First-principles data

[r²SCAN] Ca2Ni4GaGe3 [P-4m2, #115]: shear modulus = 41.1 GPa, elastic modulus (E) = 109 GPa, lateral contraction ratio ν = 0.33, calculated density = 6.20 g/cm3, incompressibility K = 106 GPa, A_U = 0.62